formula	space group	theory	density of states effective mass for electrons [m0]	conduction-band effective DOS at room temperature [per cm³]	ΔE to next CB (same spin) [eV]	density of states effective mass of holes [m0]	effective density of states in the valence band at room temperature [per cm³]	energy offset ΔE to the next same-spin valence band [eV]
monoclinic Tl2Ce2TiS6	C2/m	r²SCAN+rVV10	6.7	4.3e+20	0.02	31	4.4e+21	1.02
monoclinic TlAgPu2Br8	P2/m	r²SCAN+rVV10	19	2.1e+21	0.00	28	3.8e+21	0.00